First-principles data

B3PW91 run on ordered GaAs0.25P0.75 in I-42m, No. 121 finished: cell volume = 336.8 Å³, number of atoms in the cell = 16
hybrid DFT (HSE06) run on Sr2Ag4Ga2SnSi in C2, No. 5 finished: volume of the conventional unit cell = 455.2 Å³, number of formula units Z = 2, volume per atom = 22.76 Å³
PET-MAD-S 1.6+D3(BJ) (machine-learned potential) run on skippenite (Bi2Se2Te) in R-3m finished: volume of the conventional unit cell (hexagonal axes) = 460.5 Å³, number of formula units Z = 3
PBE+U run on nickel monoxide (NiO) in R-3m, No. 166 finished: volume of the conventional unit cell (hexagonal axes, 6 atoms) = 57.22 Å³
DFT-PBEsol run on Ba2ScTaO6 in P4/mmm finished: unit-cell volume (Z = 1) = 138.2 Å³, volume per atom = 13.82 Å³
DFT (r2SCAN) run on W15PtC16 in Fmm2, No. 42 finished: unit-cell volume = 1338 Å³, number of atoms in the cell = 128
DFT-PBEsol run on CoPdNi in Imm2, No. 44 finished: cell volume V = 71.49 Å³, number of atoms in the cell = 6
HSE06+D3(BJ) run on C5H10CdN4O4S2 in P212121, No. 19 finished: unit cell volume = 1130 Å³, number of atoms in the cell = 104, volume per atom = 10.87 Å³
DFT-PBEsol run on LiTaN2 in R-3m, No. 166 finished: volume of the unit cell (hexagonal axes) = 122.9 Å³, number of formula units Z = 3, volume per atom = 10.24 Å³
DFT (r2SCAN) run on Hf2Zr2Al3 in P6/mmm, No. 191 finished: unit-cell volume = 136.0 Å³, number of formula units Z = 1
PET-OMat-S (machine-learned potential) run on Cr3GaP in P-421m, No. 113 finished: conventional cell volume = 141.8 Å³, number of formula units Z = 2
DFT-PBEsol run on PtPdSi2 in Pmc21, No. 26 finished: unit cell volume (Z = 2) = 118.3 Å³
PBE+U run on K2Ni2Ta4O13 in C2/m, No. 12 finished: unit cell volume (Z = 2) = 590.1 Å³, volume per atom = 14.05 Å³
PET-OMat-S (machine-learned potential) run on CoPt in Amm2, No. 38 finished: unit-cell volume (Z = 6) = 162.3 Å³, volume per atom = 13.52 Å³
r2SCAN+rVV10 run on PbSe3 in P21/m finished: unit cell volume (Z = 2) = 230.2 Å³
PBE0 run on rhombohedral perovskite caesium germanium chloride finished: cell volume V (hexagonal axes) = 509.7 Å³, number of atoms in the cell = 15
DFT (r2SCAN) run on Ca4Mg7N8 in P3m1 finished: cell volume (Z = 1) = 245.1 Å³
DFT (r2SCAN) run on KAlTiO4 in Pnn2 finished: unit cell volume = 447.7 Å³, number of atoms in the cell = 28
DFT (LDA) run on Sc2VPO8 in I-4m2 finished: volume of the conventional unit cell = 258.9 Å³, number of atoms in the cell = 24
DFT-PBEsol run on K3BrI2 in Imm2, No. 44 finished: conventional cell volume = 676.4 Å³, number of formula units Z = 2, volume per atom = 56.37 Å³
DFT (r2SCAN) run on Pt3CoGeSi3 in Pm, No. 6 finished: unit cell volume (8 atoms) = 115.8 Å³, volume per atom = 14.48 Å³
r2SCAN+rVV10 run on Ba5In4Sb6 in Pmmn, No. 59 finished: unit cell volume (60 atoms) = 2199 Å³
HSE06+D3 run on AgAlSeS in I212121, No. 24 finished: volume of the conventional unit cell (16 atoms) = 352.0 Å³
DFT-PBEsol run on AgCuTl2S4 in I-4, No. 82 finished: conventional cell volume (16 atoms) = 372.6 Å³
MACE-MPA-0 (machine-learned potential) run on Fe2Co4InSi in R-3m finished: unit cell volume (hexagonal axes, Z = 3) = 292.6 Å³
DFT-PBEsol run on Pt3Ag2 in R-3m, No. 166 finished: unit cell volume (hexagonal axes, Z = 3) = 232.3 Å³
DFT (r2SCAN) run on Ga2TeS in R-3m finished: volume of the unit cell (hexagonal axes) = 257.7 Å³, number of formula units Z = 3
r2SCAN+D3(BJ) run on Bi2Te3 in P-3m1 finished: cell volume = 178.2 Å³, number of atoms in the cell = 5
DFT (r2SCAN) run on Zr2AgGa in Fm-3m finished: unit cell volume (16 atoms) = 311.0 Å³
PBE+D3(BJ) run on indium(II) telluride (InTe) in P-6m2, No. 187 finished: unit cell volume (Z = 4) = 281.5 Å³
optB86b-vdW run on La2TeI2 in R-3m, No. 166 finished: volume of the unit cell (hexagonal axes) = 571.6 Å³, number of atoms in the cell = 15
r2SCAN+D3(BJ)-ATM run on Hf4C3O in R-3m, No. 166 finished: unit-cell volume (hexagonal axes) = 295.7 Å³, number of atoms in the cell = 24